r2SCAN+rVV10 predicts that C<sub>14</sub>H<sub>16</sub>O<sub>3</sub>S (space group P-1) has a calculated min. direct gap of 3.57 eV. HSE06 gives nickel sulfide (Ni<sub>6</sub>S<sub>5</sub>) (space group Cmc2<sub>1</sub>) a calculated min. direct gap of 0.60 eV.